Q: What does GGA-PBEsol give for Mg2SnSiN4 in No. 82 (-4.5% biaxial strain in the (001) plane)?
A: The lowest ω_opt(Γ) (< 0 if imaginary) is 209.2 1/cm, the ε_∞ (isotropic average) is 5.248, the mean long-wavelength refractive index is 2.291 and the signed birefringence (n_ε − n_ω) is 0.093.

Q: What does r²SCAN give for Sc4MgGa3 in No. 166?
A: The magnetic moment is 0.00 μB per atom.

Task: estimate the HSE06+SOC result for electrons in BaAsSe2 in C2.
Answer: S at carrier concentration 1e+18 cm⁻³ and T = 600 K -554 μV K⁻¹, S at carrier concentration 1e+19 cm⁻³ and T = 600 K -358 μV K⁻¹, S at carrier concentration 1e+20 cm⁻³ and T = 600 K -175 μV K⁻¹ and S at carrier concentration 1e+21 cm⁻³ and T = 600 K -58 μV K⁻¹

Task: estimate the r²SCAN result for Fr2TeO2F4 in C2/m.
Answer: elastic constant C46 5.2 GPa

Task: estimate the r²SCAN result for Cd2TeS in No. 122.
Answer: powder d_eff 29.3 pm/V, largest nonlinear optical coefficient d with fundamental and second harmonic polarised in the same direction 40.0 pm/V and Miller δ 0.166 pm/V

When SiC (6H, P63mc) is measured, the thermal conductivity is 490 W/(m K) (293 K, doping 1e17 cm-3).
Task: estimate the r²SCAN result for 21H-SiC in No. 156 (at 300 K).
Answer: phononic part of the thermal conductivity 390 W/(m K), κ_L (isotopically pure) 440 W/(m K), lattice thermal conductivity at a grain size of 100 nm 86 W/(m K), lattice thermal diffusivity α_L 180 mm²/s, volumetric heat capacity at constant volume 2.14 MJ/(m³ K) and mode-heat-capacity-weighted average anharmonic linewidth as a percentage of frequency 0.14

Q: What does HSE give for Li2AgSiF8 in Cmmm?
A: The max abs(m) in Ag atomic spheres is 0.59 μ_B and the max abs(m) in F atomic spheres is 0.11 μ_B.

Task: estimate the r²SCAN result for Li2Pt3Sb2 in No. 160.
Answer: unscreened Drude ħω_p 4.76 eV, smallest eigenvalue of the unscreened plasma frequency tensor 4.23 eV, position of the lowest plasmon resonance 15.64 eV, LSPR quality factor −ε′/ε″ (λ = 633 nm) 0.73, opaque-surface solar absorptance α_sol 38 % and visible light transmission (VLT) through a 10 nm film 41 %

Experiment gives Nb2O5 (phase not stated) a density of 4.7 g/cm³ and a cohesive energy of 6.85 eV per atom (atomization enthalpy at 298 K, from measured heats, thermochemical cycle).
Q: What does r²SCAN give for Nb2O5 in No. 14?
A: The density ρ is 4.80 g/cm3, the decomposition energy (negative if stable) is 35 meV per atom and the atomisation energy per atom is 6.72 eV atom⁻¹.

Task: estimate the r²SCAN result for Ba4Ag3Zn in No. 25.
Answer: plasma frequency ω_p 3.07 eV, root mean square (RMS) electron velocity on the Fermi surface 4.10 ×10⁵ m/s, product of resistivity and mean free path 23.0 ×10⁻¹⁶ Ω m², minimum plasma energy ħω_p 2.20 eV, largest principal plasma frequency 3.78 eV and ρ × λ (best axis) 16.1 ×10⁻¹⁶ Ω m²

Q: What does r²SCAN+rVV10 give for RbEuAsS3 in No. 14?
A: The average electron effective mass is 1.80 m_e.

Q: What does r²SCAN give for Ca2YAgAu2In3 in No. 38?
A: The worst-axis ρ_0λ is 26.8 ×10⁻¹⁶ Ω m².

Task: estimate the r²SCAN result for Ca11Zn4In9 in No. 65.
Answer: orbital-resolved DOS at E_F for Ca 3d (eV⁻¹ per Ca atom) 0.39, orbital-resolved DOS at E_F for Zn 3d (eV⁻¹ per Zn atom) 0.006, orbital-resolved DOS at E_F for In 5s (eV⁻¹ per In atom) 0.032 and orbital-resolved DOS at E_F for In 5p (eV⁻¹ per In atom) 0.42

Task: estimate the GW (G0W0@HSE06) result for NaPt2S3 in No. 166.
Answer: calculated E_g (direct) 2.320 eV

Task: estimate the r²SCAN result for Mo2CoNiPt3 in Cm.
Answer: volume per atom 14.0 Å^3/atom

Q: What does GGA-PBEsol give for AlSb3S2Se4 in No. 8?
A: The lowest ω_opt(Γ) (< 0 if imaginary) is -30.64 1/cm.